First-principles data

Q: What does r²SCAN with spin–orbit coupling give for hole-type charge carriers in SnGeO3 (R-3, no. 148)?
A: The Seebeck coefficient at 600 K (doping 1e+18 per cm³) is 503 μV/K, the Seebeck coefficient at 600 K (doping 1e+19 per cm³) is 308 μV/K and the Seebeck coefficient at 600 K (doping 1e+20 per cm³) is 133 μV/K.

Task: estimate the r²SCAN+rVV10 result for NaMgAs(001) with a Pd13Te3(100) overlayer.
Answer: shortest distance across 2.44 Å and interface dipole 2.59 eV

Task: estimate the r²SCAN with HSE06's shift result for amorphous Si25Se60Te15 (remark: a learned potential made the glass).
Answer: refractive index at 1550 nm 2.381

Q: What does r2SCAN give for Ag2Zn (I4/mmm)?
A: The electrons per atom (filled shells, Ag 4d) is 9.9, the band centre from the Fermi level (filled shells, Ag 4d) is -5.10 eV, the electrons per atom (filled shells, Zn 3d) is 10 and the band centre from the Fermi level (filled shells, Zn 3d) is -7.80 eV.

Task: estimate the r2SCAN result for LaPt4Zn2Al intermetallic (R-3m, no. 166).
Answer: interband ε2 (0.5 eV) 76, interband ε2 (0.75 eV) 55, interband ε2 (1 eV) 34, interband ε2 (1.25 eV) 30, interband ε2 (1.5 eV) 30 and interband ε2 (2 eV) 18

Q: What does r2SCAN give for the (010) surface plane of Hg4CdSeTe4 (Imm2, no. 44) (6.8-Å-thick slab)?
A: The mean distance to the nearest neighbour is 2.752 Å, the distance between the film's outermost nuclei is 5.136 Å and the shortest distance between two atoms is 2.634 Å.

Q: What does r2SCAN give for the potassium palladium fluoride KPd2F5 (Pnma, no. 62) (remark: without LO-TO splitting)?
A: The highest zone-center phonon is 558 cm⁻¹.

Task: estimate the r²SCAN+rVV10 result for C11H10N2O2 (Cc, no. 9).
Answer: electrons per atom (filled shells, N 2p) 3.7 and band centre from the valence band top (filled shells, N 2p) -3.86 eV

Q: What does r2SCAN give for SrAg3Si (P4/nmm)?
A: The field gradient Vzz (Sr) is 0.77 ×10²¹ V/m², the field gradient's asymmetry (Sr) is 0.00, the quadrupole coupling size (Sr) is 5.65 MHz, the highest NQR line (Sr) is 0.942 MHz, the field gradient Vzz (Si) is 1.62 ×10²¹ V/m² and the field gradient's asymmetry (Si) is 0.00.

Q: What does r²SCAN shifted to the HSE06 gap give for Na2AgUS4 (P2/m)?
A: The calculated onset above band gap is 0.10 eV, the onset of direct absorption at 10 per μm is 2.13 eV, the direct absorption at 589 nm is 8.3 per μm and the efficiency of an ideal solar cell 0.5 μm thick by direct absorption is 28.7 %.

Q: What does r²SCAN shifted to the HSE06 gap give for Rb2CuRhF6 (Fm-3m)?
A: The direct absorption at 589 nm is 37 per μm and the efficiency of an ideal solar cell 0.5 μm thick by direct absorption is 20.7 %.

Task: estimate the r²SCAN+rVV10 result for Am4OBr6 (P6_3mc, no. 186).
Answer: nearest neighbours (Am–O) 2.34 Å and nearest neighbours (Am–Br) 3.06 Å

Task: estimate the r²SCAN+rVV10 result for amorphous Mg38Al31Si31 oxide (remark: a learned potential made the glass).
Answer: mean Born charge (Al) 2.65 e, mean Born charge (Mg) 2.02 e, mean Born charge (O) -1.74 e and mean Born charge (Si) 3.05 e

Q: What does PBEsol with spin–orbit coupling give for Sc2Ni2Sn intermetallic (P4/mbm, no. 127)?
A: The electron phonon coupling lambda is 0.40, the three lowest branches share of lambda is 21 %, the superconducting temperature is 0.30 K, the superconducting temperature anisotropic is 0.40 K, the superconducting temperature by McMillan's formula is 0.35 K and the superconducting temperature by Allen and Dynes formula is 0.36 K.

Q: What does r²SCAN+U give for the potassium nickel rhodium oxide K2NiRh2O6 (C2/m, no. 12)?
A: The mean spins with what they induce (Ni) is 2 μB and the mean spins with what they induce (Rh) is 1 μB.

Q: What does r²SCANh give for Ca5Si2N6 (C2/c, no. 15)?
A: The magnetic moment is 0.00 μB per atom.